DFT results

r2SCAN+rVV10 run on Sn2SSe2Te (P3m1) finished: cell volume (6 atoms) = 161.6 Å³
GGA-PBE run on HfNbO4 (P-4m2) finished: cell volume (6 atoms) = 65.90 Å³, volume per atom = 10.98 Å³
HSE run on tetragonal Zr2NbC2N (I4/mmm, #139) finished: conventional cell volume = 143.9 Å³, number of formula units Z = 2
r²SCAN run on orthorhombic Rh5Ga2Sb (Pbam, #55) finished: cell volume (16 atoms) = 235.4 Å³
r²SCAN run on CuNiMn4Se8 (F-43m) finished: unit-cell volume = 1133 Å³, number of atoms in the cell = 56
GGA-PBE run on trigonal Ge3Si5 (P3m1, #156) finished: conventional cell volume = 173.2 Å³, number of formula units Z = 1, volume per atom = 21.65 Å³
HSE run on hexagonal ScGaO3 (P6_3/mmc, #194) finished: unit cell volume (10 atoms) = 109.8 Å³
GGA-PBEsol run on tetragonal Ta2V (P4/mmm, #123) finished: unit cell volume = 96.87 Å³, number of atoms in the cell = 6
r²SCAN run on monoclinic LuWN3 (C2/c, #15) finished: conventional cell volume = 596.9 Å³, number of formula units Z = 8
GGA-PBEsol run on Y3PdZn2 (P4/mmm) finished: volume of the conventional unit cell (Z = 1) = 128.4 Å³
r2SCAN+D3(BJ)-ATM run on orthorhombic In3AsSb2 (Imm2, #44) finished: conventional cell volume = 389.5 Å³, number of formula units Z = 2, volume per atom = 32.46 Å³
PBE+U run on orthorhombic CsRbMnF4 (Pna2_1, #33) finished: unit-cell volume = 584.4 Å³, number of formula units Z = 4
r2SCAN+rVV10 run on tetragonal CaHfP (P4/nmm, #129) finished: unit cell volume = 128.5 Å³, number of atoms in the cell = 6, volume per atom = 21.42 Å³
HSE run on orthorhombic LaLuCr2CSi2 (Cmcm, #63) finished: unit cell volume (Z = 4) = 471.1 Å³
PBE0 run on LaCu2 (P6/mmm) finished: conventional cell volume (3 atoms) = 63.54 Å³
r²SCAN run on orthorhombic Sc3ZrN4 (Cmmm, #65) finished: volume of the conventional unit cell (Z = 2) = 184.3 Å³